Task: estimate the r2SCAN result for Mg2ScCr3S8 [R-3m].
Answer: volume of the unit cell (hexagonal axes) 819.8 Å³, number of atoms in the cell 42 and volume per atom 19.52 Å³

Q: What does r2SCAN give for CoMn2NbO6 [R3]?
A: The volume of the unit cell (hexagonal axes) is 325.2 Å³ and the number of atoms in the cell is 30.

Task: estimate the PBEsol result for MoPt2-type CrNi2 [Immm].
Answer: volume of the unit cell (Z = 2) 63.14 Å³

Task: estimate the PBE+U result for AgCuVO3 [Pnna].
Answer: volume of the unit cell 277.0 Å³, number of atoms in the cell 24 and volume per atom 11.54 Å³

Q: What does PBE give for ErCoSi [Pnma]?
A: The volume of the unit cell is 195.5 Å³ and the number of formula units Z is 4.

Q: What does r2SCAN give for ZnCdMnNbO6 [P1]?
A: The volume of the unit cell (10 atoms) is 113.1 Å³.

Task: estimate the r²SCAN+U result for ZnMnTa2O8 [C2].
Answer: volume of the unit cell (48 atoms) 523.2 Å³

Q: What does PBEsol give for YScIn2Al2N6 [P3m1]?
A: The volume of the unit cell is 134.6 Å³, the number of atoms in the cell is 12 and the volume per atom is 11.22 Å³.

Q: What does PBEsol give for CuAg7O4 [R-3m]?
A: The volume of the unit cell (hexagonal axes) is 597.0 Å³ and the number of formula units Z is 3.

Task: estimate the SCAN result for RhSn [P63/mmc].
Answer: volume of the unit cell 75.54 Å³ and number of formula units Z 2

Task: estimate the MACE-MPA-0 (machine-learned potential) result for LiAlO2 [P41212].
Answer: volume of the unit cell (Z = 4) 174.9 Å³ and volume per atom 10.93 Å³

Task: estimate the r2SCAN result for In2Ti6N7 [R-3m].
Answer: volume of the unit cell (hexagonal axes) 515.7 Å³, number of atoms in the cell 45 and volume per atom 11.46 Å³

Q: What does r2SCAN give for cesium lead iodide [R-3c]?
A: The volume of the unit cell (hexagonal axes) is 1492 Å³ and the number of atoms in the cell is 30.

Task: estimate the r2SCAN result for Ca3YO4 [I4/mmm].
Answer: volume of the unit cell (Z = 2) 219.0 Å³

Q: What does r²SCAN+U give for Ba2FeRuO6 [P-6m2]?
A: The volume of the unit cell is 276.8 Å³ and the number of atoms in the cell is 20.

Task: estimate the PBE result for In3AsP2 [P4mm].
Answer: volume of the unit cell (Z = 1) 137.3 Å³